formula & symmetry & case & functional & work function [eV] \\
\hline
Zr$_4$In$_2$N & #141 & (110) surface, 7.8 Å film & LDA & 3.8 \\